formula  symmetry  functional  remark  result
CoGaY2  #123  r²SCAN  -  total spin moment 0.00 μB/formula unit
Mn4CoGe  Cmmm  HSE  other calculations of this phase find no net moment  net moment 18.60 μB/formula unit